With r2SCAN+rVV10, we obtain for F-43m InP(100) on P3121 Te(10-10) a W_sep of 1.18 J/m2, a minimum atom–atom distance between film and substrate of 2.49 Å and an interfacial dipole energy of 0.581 eV.
Calculations on Sb(0001) on La2SiO5(−101) (X1 oxyorthosilicate structure) with r2SCAN+rVV10 (remark: this method failed a lab check: a work of adhesion's change between two substrates) yield a W_sep of 0.35 J/m2, a W_adh (upper limit 2 × metal surface energy) of 0.35 J/m2 and a θc of 80 deg.
With r2SCAN+rVV10, we obtain for C(0001) (P6₃/mmc) on top of HgIn(112̄0) (R3̄m) a W_sep of 0.338 J/m2, a minimum atom–atom distance between film and substrate of 3.40 Å and a junction contact potential of 0.256 eV.
Calculations on NbC(100) (Fm3̄m) on top of Bi₄Te₃(011̄5) (R3̄m) with r2SCAN+rVV10 (remark: this method failed a lab check: work of separation) yield a W_sep of 0.81 J/m2.
Calculations on Y₃TaO₇(010) (C222₁) on top of WO₃(001) (P4/nmm) with r2SCAN+rVV10 yield a W_sep of 1.08 J/m2, a minimum atom–atom distance between film and substrate of 1.99 Å and an interfacial dipole energy of -0.62 eV.
With r2SCAN+rVV10, we obtain for Fd-3m Gd2Ti2O7(100) on Fm-3m SrO(100) a W_sep of 1.23 J/m2, a minimum atom–atom distance between film and substrate of 2.02 Å and an interfacial dipole energy of 3.39 eV.
Calculations on R-3m MoB2(10-14) on R-3m KLaO2(10-14) with r2SCAN+rVV10 (remark: this method failed a lab check: work of separation) yield a W_sep of 1.20 J/m2.
With r2SCAN+rVV10, we obtain for NaRhO₂(101̄4) (R3̄m) on top of ZrCoBi(100) (F4̄3m) a W_sep of 2.05 J/m2, a minimum atom–atom distance between film and substrate of 1.78 Å and an interfacial dipole energy of 0.19 eV.
With r2SCAN+rVV10, we obtain for BP(110) (F4̄3m) on top of SiC₂N₄(110) (Pn3̄m) a W_sep of 0.829 J/m2, a minimum atom–atom distance between film and substrate of 1.47 Å and an interfacial dipole energy of 0.432 eV.
With r2SCAN+rVV10, we obtain for the Co(0001)/VN(001) interface a W_sep of 2.50 J/m2, a W_adh (upper limit 2 × metal surface energy) of 2.50 J/m2, a θc of 91.1 deg and an interlayer distance at the interface of 1.94 Å.
With r2SCAN+rVV10, we obtain for Ga₄GeO₈(001) (C2/m) on top of Ga₂O₃(100) (C2/m) a W_sep of 1.20 J/m2, a minimum atom–atom distance between film and substrate of 1.94 Å and an interfacial dipole energy of 1.09 eV.
Calculations on TiN(100) (Fm3̄m) on top of CsPbF₃(100) (Pm3̄m) with r2SCAN+rVV10 (remark: this method failed a lab check: work of separation) yield a W_sep of 0.558 J/m2.